DFT results

| formula | symmetry | theory | result |
|---|---|---|---|
| ordered InGa0.5Al0.5O3 | Cm, monoclinic | DFT (PBEsol) | volume of the conventional unit cell (20 atoms) 233.1 Å³; volume per atom 11.65 Å³ |
| CaPtTeO6 | P312, trigonal | r2SCAN meta-GGA | unit cell volume 117.6 Å³; number of formula units Z 1; volume per atom 13.07 Å³ |
| AuZrAsO5 | C2/c | HSE06 hybrid DFT | cell volume (32 atoms) 474.6 Å³ |
| LaCoSi2 | Cmcm, orthorhombic | r2SCAN meta-GGA | volume of the conventional unit cell 286.1 Å³; number of formula units Z 4 |
| AgGaSTe | Aem2 | DFT (PBEsol) | unit cell volume 812.0 Å³; number of formula units Z 8 |
| NiAuZn2 | Fm-3m, cubic | r2SCAN meta-GGA | unit cell volume (16 atoms) 218.2 Å³ |
| Sr2La2As3 | R-3m, rhombohedral | r2SCAN+rVV10 | volume of the unit cell (hexagonal axes, Z = 3) 723.0 Å³ |
| Pb6S5Se | C2/m | r2SCAN meta-GGA | unit cell volume 651.0 Å³; number of atoms in the cell 24; volume per atom 27.13 Å³ |
| Ge2ZrTiO8 | P-42m, tetragonal | SevenNet-l3i5+D3(BJ) (machine-learned potential) | unit cell volume 125.2 Å³; number of formula units Z 1 |
| Ca3Ag4Au3 | Pnma | r2SCAN meta-GGA | volume of the conventional unit cell (40 atoms) 884.4 Å³ |
| Na2IrO4 | C2/c, monoclinic | r2SCAN+rVV10 | cell volume V (Z = 4) 358.4 Å³ |
| B2 HfRh | - | r2SCAN+rVV10 | unit cell volume 34.08 Å³; number of atoms in the cell 2 |